DFT results

Crystal & Space group & Theory & Bulk modulus B$_{0}$ [GPa] \\
\hline
TiAsTe$_{4}$ & C2/m & r²SCAN+rVV10 & 36 \\
SrSi$_{4}$O$_{9}$ & P321 & DFT (r2SCAN) & 120 \\
KBCF$_{6}$ & P2$_{1}$/c & DFT (r2SCAN) & 19 \\
Rh$_{2}$BiCaO$_{6}$ & R3 & DFT (r2SCAN) & 154 \\
Ti$_{3}$CoBa$_{8}$Si$_{8}$O$_{32}$ & P4 & r²SCAN+U & 90 \\
AuAgS & P2$_{1}$/m & rVV10 & 37 \\
Ga$_{4}$Pt$_{2}$MgSc & Amm2 & DFT (r2SCAN) & 118 \\
Sc6SbAs2P3 & C2/m & DFT (r2SCAN) & 92 \\
ZnNi$_{9}$Co$_{2}$ & P4/mmm & DFT (r2SCAN) & 208 \\
PdNbTiHf & P4mm & DFT (PBEsol) & 155 \\
ordered TaGa$_{2.5}$Al$_{0.5}$ & P$\bar{4}$m2 & r²SCAN+rVV10 & 149 \\
ordered PbGe$_{1.5}$Si$_{1.5}$ & Pm & DFT (PBEsol) & 58 \\
ScY$_{4}$P$_{5}$ & I4/m & DFT (r2SCAN) & 91 \\
Cu(O2)F & C2221 & r²SCAN+rVV10 & 74 \\
C$_{8}$H$_{6}$ClN$_{3}$O & P$\bar{1}$ & r²SCAN+rVV10 & 15 \\
EuI3O9 & P21/c & DFT (PBEsol) & 44 \\